Simulation summary

At the HSE level, orthorhombic MnSc$_2$TeO$_8$ [Cmmm] (magnetic moments reversed on every other (001) plane) shows an energy at which optical absorption first reaches 10 per micrometre of 3.608 eV, an optical reflectivity at a wavelength of 589 nm of 15.07 %, an optical constant n at 589 nm of 2.269, an extinction coefficient at 589 nm of 0.000, an optical constant n at 193 nm of 2.107 and an extinction coefficient at 193 nm of 0.941. According to r²SCAN, monoclinic VNbLu$_2$O$_8$ [C2] has an energy at which optical absorption first reaches 10 per micrometre of 3.484 eV, an optical reflectivity at a wavelength of 589 nm of 17.15 %, an optical constant n at 589 nm of 2.414, an extinction coefficient at 589 nm of 0.000, an optical constant n at 193 nm of 2.302 and an extinction coefficient at 193 nm of 0.971. At the GW (G0W0 from r2SCAN) level, rhombohedral ordered Cd$_{0.75}$Zn$_{0.25}$S [R$\bar{3}$m] (at p = 12 GPa) shows an energy at which optical absorption first reaches 10 per micrometre of 3.862 eV, an optical reflectivity at a wavelength of 589 nm of 23.57 %, an optical constant n at 589 nm of 2.887, an extinction coefficient at 589 nm of 0.008, an optical constant n at 193 nm of 2.010 and an extinction coefficient at 193 nm of 2.641. According to r2SCAN+D3(BJ), SiS2 [P63/mmc] has an energy at which optical absorption first reaches 10 per micrometre of 2.141 eV, an optical reflectivity at a wavelength of 589 nm of 27.89 %, an optical constant n at 589 nm of 3.172, an extinction coefficient at 589 nm of 0.434, an optical constant n at 193 nm of 3.304 and an extinction coefficient at 193 nm of 2.478. At the HSE level, β-GeTe shows an energy at which optical absorption first reaches 10 per micrometre of 0.792 eV, an optical reflectivity at a wavelength of 589 nm of 80.59 %, an optical constant n at 589 nm of 2.870, an extinction coefficient at 589 nm of 6.645, an optical constant n at 193 nm of 1.661 and an extinction coefficient at 193 nm of 1.250. As measured, GeTe (distorted rock-salt, R3m) has a refractive index of 6 (electronic part, low-frequency (long-wavelength) limit). At the HSE level, tetragonal BiSrCs [P4/nmm] shows an energy at which optical absorption first reaches 10 per micrometre of 2.298 eV, an optical reflectivity at a wavelength of 589 nm of 26.72 %, an optical constant n at 589 nm of 3.119, an extinction coefficient at 589 nm of 0.245, an optical constant n at 193 nm of 0.935 and an extinction coefficient at 193 nm of 1.082. According to rev-vdW-DF2, trigonal HfSn$_3$S$_3$Se$_5$ [P3m1] ((0001) in-plane biaxial strain of +2%) has an energy at which optical absorption first reaches 10 per micrometre of 1.533 eV, an optical reflectivity at a wavelength of 589 nm of 39.06 %, an optical constant n at 589 nm of 3.846, an extinction coefficient at 589 nm of 1.326, an optical constant n at 193 nm of 1.352 and an extinction coefficient at 193 nm of 2.318. According to evGW@r2SCAN, tetragonal ZrBaO$_3$ [I4/mcm] (shear strain of +4.5% between the [100] and [001] directions) has an energy at which optical absorption first reaches 10 per micrometre of 6.010 eV, an optical reflectivity at a wavelength of 589 nm of 12.39 %, an optical constant n at 589 nm of 2.087, an extinction coefficient at 589 nm of 0.000, an optical constant n at 193 nm of 2.736 and an extinction coefficient at 193 nm of 0.336.